Simulation summary

monoclinic MgFeSi₂O₆ (C2/c) / r2SCAN+U / mean atomic volume: 11.1 Å^3/atom
tetragonal lead tin selenide (PbSnSe₂) (P4/mmm), under biaxial strain of -0.8% in the (001) plane / BEEF-vdW / minimum optical phonon frequency ω_min at the Γ point (imaginary modes negative): -63.08 cm^-1